{"compound": "Y6PdSe5", "space_group": "C2/m", "method": "DFT-r2SCAN", "mean Bader charge (Y) [e]": 1.73, "mean Bader charge (Pd) [e]": -2.42, "mean Bader charge (Se) [e]": -1.59}
{"compound": "Hf6PtAl2", "space_group": "No. 189", "system": "+1.6% strain along the [1-100] axis, no transverse cell relaxation", "method": "rev-vdW-DF2", "density of states within about 0.2 eV of the Fermi level [states/eV per atom]": 0.886}